Simulation summary

Within r²SCAN, NbPd₂ intermetallic [Immm] is found to have a stiffness matrix element C11 of 302 GPa, a stiffness matrix element C12 of 197 GPa, a stiffness matrix element C13 of 108 GPa, a stiffness matrix element C22 of 286 GPa, a stiffness matrix element C23 of 180 GPa and a stiffness matrix element C33 of 353 GPa.

Within r²SCAN, the (100) surface of Ta4SiC2 [Cmcm] (ending in Ta4SiC2 over Ta4SiC2) is found to have an outward shift δz of outer C atoms with respect to mid-slab of -0.13 Å and an outward shift δz of outer Si atoms with respect to mid-slab of 0.28 Å.

titanium telluride (Ti₅Te₈) [C2/m] was studied in LAK (remark: doubtful: it includes the strain energy of another functional's geometry), where its formation energy from the elements equals -0.68 eV atom⁻¹.

manganese cobalt arsenide (Mn₃CoAs₄) [P2/m] was studied in HSE06, where its computed bandgap energy equals 0.00 eV.